TiNb2Ni2Ru (I4/mmm) | r²SCAN+rVV10 (remark: doubtful: the cell and its end members may not have kept one structure) | mixing energy relative to TiNb$_{2}$Ru$_{3}$ and TiNb$_{2}$Ni$_{3}$ in the P4/mmm structure -12.12 meV/atom